Calculated properties

At the r2SCAN meta-GGA level, the (10-10) surface of La3AgSnS7 (P63) (ending in half a plane of Ag over 2 S) shows a change in distance of the outermost Ag atoms from the slab midplane on relaxation of -0.19 Å.

At the r2SCAN meta-GGA level, Ta2BP (P63/mmc) shows a modulus of rigidity of 161 GPa, a modulus of elasticity in tension of 392 GPa, a Poisson ratio of 0.22, a density ρ of 12 g cm⁻³, an inverse volume compressibility of 231 GPa and a universal anisotropy index A^U of 0.40.

At the r2SCAN meta-GGA level, Mn3B2 (P4/mbm) shows a ΔE<sub>f</sub> of -0.30 eV atom⁻¹.

According to r2SCAN meta-GGA, rhombohedral Pt<sub>2</sub>Y<sub>4</sub>Zn (R-3m, no. 166) has a single-crystal elastic constant C11 of 122 GPa, a single-crystal elastic constant C12 of 70.4 GPa, a single-crystal elastic constant C13 of 66.6 GPa, a single-crystal elastic constant C33 of 111 GPa, a single-crystal elastic constant C44 of 42.3 GPa and a single-crystal elastic constant C14 of 7.9 GPa.

At the r2SCAN+rVV10 level, CsCaICl2 (P4/mmm) shows a m<sub>e</sub>* in the ab plane of 0.93 mₑ and a c-axis electron effective mass of 0.50 mₑ.

At the r2SCAN meta-GGA level, Na2AgAlAs2 (Ibam) shows an E<sub>hull</sub> of 0.0 meV/atom, a cohesive energy E<sub>c</sub> of 2.94 eV atom⁻¹ and a density ρ of 4.33 g cm⁻³.

According to r2SCAN+rVV10 with HSE06 band edges, Si vacancy in SnSiSe3 (P21/c) (remark: further charges may be stable) has a ZPL position for hole capture by a center of charge -4 of 1.12 eV, a structural relaxation energy after a defect of charge -4 captures a hole of 0.41 eV, an emission maximum assuming radiative hole capture by a center of charge -4 of 0.71 eV and a photoluminescence linewidth at 300 K for recombination of a valence-band hole with the defect in charge state -4 of 0.35 eV.

According to r2SCAN meta-GGA, NbPdGa (P63/mmc) has an occupation n_4p per Ga atom of 2.3 and an occupied Ga 4p band centre relative to E<sub>F</sub> of -3.40 eV.

At the r2SCAN meta-GGA level, orthorhombic PdSc<sub>2</sub>Si<sub>3</sub> (Fmmm, no. 69) shows a bulk modulus B of 114 GPa.

At the HSE06 hybrid DFT level, tetragonal AlIr<sub>2</sub>Mo (P4/mmm, no. 123) shows a Debye temperature from elastic constants of 482.3 K.

According to r2SCAN meta-GGA, Hf2WIn (P4/mmm) has a ΔE<sub>f</sub> of -0.18 eV atom⁻¹.

At the r2SCAN meta-GGA level, lead substituting for gold in tetragonal Au<sub>2</sub>Ti (I4/mmm, no. 139) (1 out of 18) shows a lattice parameter a of 3.460 Å, a length of lattice vector c of 8.653 Å, a mean dopant-site bond length (CN = 10) of 2.914 Å and an atomic volume change ΔΩ/Ω<sub>0</sub> of 2.326 %.

According to r2SCAN meta-GGA, orthorhombic Co<sub>4</sub>Ge<sub>3</sub>Si<sub>3</sub>Zr<sub>6</sub> (Amm2, no. 38) has a ΔE<sub>f</sub> of -0.78 eV atom⁻¹.

At the HSE06 hybrid DFT level, monoclinic Nb<sub>2</sub>O<sub>12</sub>Sc<sub>5</sub> (C2/m, no. 12) (-1.5% biaxial strain parallel to (100), zero out-of-plane strain) shows a density of electronic states g(E) within roughly 0.4 eV on either side of the Fermi level of 0.045 states/eV per atom, a strain energy per atom of 6.570 meV/atom and a half-trace of the in-plane stress tensor (compression negative) of -6.391 GPa.

According to r2SCAN meta-GGA, orthorhombic BaO<sub>5</sub>Y<sub>2</sub>Zn (Pnma, no. 62) (at a temperature of 300 K) has a phononic part of the thermal conductivity of 3.4 W/m·K, a lattice thermal conductivity without isotope scattering of 3.4 W/m·K, a lattice thermal conductivity at a crystallite size of 100 nm of 2.5 W/m·K, a thermal diffusivity due to phonons of 1.3 mm²/s, an isochoric heat capacity Cv of 2.52 MJ/(m³ K) and a heat-capacity-weighted anharmonic phonon linewidth as a percentage of frequency of 3.0.

According to r2SCAN meta-GGA, tetragonal Fe<sub>7</sub>N<sub>2</sub>Sn (P4/mmm, no. 123) has a real part of the relative permittivity at 633 nm of 2.3 and an ε″(633 nm) of 23.